Simulation summary

- Y2CTe (space group R3m, #160): r²SCAN 400–700 nm absorption cross section per volume of a sphere in water in the small-particle limit 9.0 μm²/μm³, 700–1350 nm absorption cross section per volume of a sphere in water in the small-particle limit 3.4 μm²/μm³
- La3YAu4 (space group P4/mmm): r²SCAN 400–700 nm absorption cross section per volume of a sphere in water in the small-particle limit 33 μm²/μm³, 700–1350 nm absorption cross section per volume of a sphere in water in the small-particle limit 6.8 μm²/μm³